crystal  space group  case  method  result
Zn₂GeSiP₄  No. 82  Fe substitutional on Zn (Fe_Zn), 2c site (0, 0.5, 0.25), most favorable growth conditions for this defect  r²SCAN with HSE06 band edges  E_form at the VBM (q = +2) 1.47 eV; E_form at the VBM (q = +1) 0.90 eV; E_form at the VBM (q = 0) 1.16 eV; E_form at the VBM (q = -1) 2.35 eV; E_form at the VBM (q = -2) 4.74 eV
BaₓCa₁₋ₓO (x = 0.246)  No. 225  chemically disordered alloy  r²SCAN  mixing energy 92.8 meV atom⁻¹; alloy interaction parameter 1.000 eV per shared site; density 4.24 g/cc; volume in excess of the Vegard's law prediction 1.5 %
Pd₅Zr₄Sc  No. 123  -  r²SCAN  ⟨q_Bader⟩(Sc) 1.59 e; ⟨q_Bader⟩(Zr) 1.49 e; ⟨q_Bader⟩(Pd) -1.51 e
ZnMg₂S₃  No. 9  at a temperature of 300 K  r²SCAN  phonon frequency below which 50% of the heat is carried for a grain size of 100 nm 74 1/cm; phonon frequency below which 90% of the heat is carried for a grain size of 100 nm 163 1/cm
RbAuBr2Cl  I4/mmm  -  r²SCAN+rVV10  E(VB) − E(VB−1) 0.94 eV
VNbCl₆  No. 162  -  r²SCAN+U+rVV10  shear modulus G 9 GPa; elastic modulus 24 GPa
Sr3In2Sn3  Cmcm  -  HSE  calculated band gap including spin-orbit coupling 0.00 eV
GaSrSbO  No. 186  electrons as charge carriers  HSE06 + SOC  peak relaxation-time-normalized power factor at 300 K 22 ×10¹⁰ W/(m K² s); peak relaxation-time-normalized power factor at 600 K 62 ×10¹⁰ W/(m K² s); peak relaxation-time-normalized power factor at 900 K 100 ×10¹⁰ W/(m K² s)